Simulation summary

1. NbTa3 [Fm-3m]: DFT (PBE) cell volume (16 atoms) 291.8 Å³, volume per atom 18.24 Å³
2. MoSi5Ge6 [P3m1]: GFN1-xTB (tight binding) cell volume V (12 atoms) 279.4 Å³, volume per atom 23.29 Å³
3. BiCu2Y5 [I4/mcm]: r2SCAN meta-GGA cell volume V 827.8 Å³, number of formula units Z 4, volume per atom 25.87 Å³
4. Zr2SiGe [Pmn2_1]: DFT (PBEsol) volume of the conventional unit cell 142.4 Å³, number of formula units Z 2
5. Sr3NF3 [Pm-3m]: optPBE-vdW unit cell volume 139.8 Å³, number of formula units Z 1
6. Sn3TiS3Se5 [P3m1]: rev-vdW-DF2 unit cell volume (12 atoms) 288.7 Å³
7. La3S4 [I-43d]: r2SCAN0 unit cell volume 667.2 Å³, number of formula units Z 4, volume per atom 23.83 Å³
8. rock-salt PbSe [Fm-3m]: PET-OMat-S (machine-learned potential) unit cell volume (Z = 4) 240.3 Å³
9. La2Ni3PtSi3Ge [P-4m2]: r2SCAN+rVV10 unit cell volume 166.3 Å³, number of atoms in the cell 10, volume per atom 16.63 Å³
10. HfGe2TiO8 [Cmm2]: PET-OMAD-S (machine-learned potential) volume of the unit cell (24 atoms) 249.1 Å³
11. GaCoHf [P-62m]: SevenNet-l3i5 (machine-learned potential) volume of the conventional unit cell (Z = 3) 137.9 Å³
12. Ba2LiNaF6 [Fm-3m]: DFT (PBEsol) unit cell volume (40 atoms) 535.6 Å³
13. RuTiLa2O6 [P4/mmm]: DFT (PBE) unit cell volume (10 atoms) 124.6 Å³
14. Cr9Li5O14 [Pm]: r2SCAN+U unit-cell volume 267.4 Å³, number of atoms in the cell 28
15. Al3Ga2P3As2 [Imm2]: GFN1-xTB (tight binding) cell volume V 439.1 Å³, number of formula units Z 2
16. GaAgCl3Br [P1]: HSE06 hybrid DFT volume of the unit cell (Z = 1) 201.7 Å³
17. Nb3TaN4 [P-6m2]: r2SCAN meta-GGA cell volume 86.72 Å³, number of atoms in the cell 8, volume per atom 10.84 Å³
18. tungstia [Pnma]: HSE06 hybrid DFT unit cell volume 220.0 Å³, number of formula units Z 4
19. Bi2Y6O7 [P-4m2]: r2SCAN+rVV10 conventional cell volume 276.0 Å³, number of formula units Z 1, volume per atom 18.40 Å³
20. HgCd2SnS4 [I-42m]: HSE06 hybrid DFT volume of the conventional unit cell (16 atoms) 441.9 Å³
21. sodium metaborate [C2/c]: r2SCAN+D3(BJ) volume of the conventional unit cell 162.4 Å³, number of atoms in the cell 16
22. Ti3Si5C8 [P-4]: DFT-LDA unit cell volume (16 atoms) 177.8 Å³
23. SrZn2 [Cmmm]: DFT (PBEsol) (remark: doubtful: the cell's symmetry or starting geometry may have kept it from a lower structure) unit-cell volume (6 atoms) 144.4 Å³
24. diamond-cubic Ge [Fd-3m]: DFT (PBE) unit-cell volume 191.9 Å³, number of atoms in the cell 8